Computed values

When SnAgF6 [P-1] is calculated with r²SCAN+DMFT at 600 K, the DMFT fractional weight of one magnetic ion species in the states at the poorer gap edge is 68 %.